Simulation summary

Q: What does r²SCAN give for RhLaS (space group P-6m2)?
A: The plasma frequency is 1.34 eV, the Fermi-surface rms average of v_F is 3.96 ×10⁵ m/s, the product of electrical resistivity ρ and carrier mean free path λ is 113 ×10⁻¹⁶ Ω m², the lowest plasma frequency ω_p is 0.95 eV, the maximum Drude plasma frequency is 1.50 eV and the product of bulk resistivity and mean free path (ρ_0λ) along the optimal axis is 91.5 ×10⁻¹⁶ Ω m².

Task: estimate the r²SCAN result for PdCo2 (space group Pnma).
Answer: plasma frequency 5.60 eV, Fermi-surface rms average of v_F 5.08 ×10⁵ m/s, product of electrical resistivity ρ and carrier mean free path λ 11.5 ×10⁻¹⁶ Ω m², lowest plasma frequency ω_p 5.42 eV, maximum Drude plasma frequency 5.71 eV and product of bulk resistivity and mean free path (ρ_0λ) along the optimal axis 10.4 ×10⁻¹⁶ Ω m²